Simulation summary

* Sc3VO7 in C2221, orthorhombic, mobile holes (h⁺): r2SCAN with spin–orbit coupling absolute Seebeck coefficient S(T = 300 K) at doping level N = 1e+18 cm⁻³ 568 uV/K, absolute Seebeck coefficient S(T = 300 K) at doping level N = 1e+19 cm⁻³ 371 uV/K, absolute Seebeck coefficient S(T = 300 K) at doping level N = 1e+20 cm⁻³ 189 uV/K, absolute Seebeck coefficient S(T = 300 K) at doping level N = 1e+21 cm⁻³ 90 uV/K